First-principles data

Task: estimate the r2SCAN meta-GGA result for ZnAl3O5 [C2/c].
Answer: unit cell volume 1325 Å³ and number of formula units Z 16

Q: What does PBEsol+D3(BJ) give for KGaGeSeS3 [P1]?
A: The cell volume V is 175.0 Å³ and the number of atoms in the cell is 7.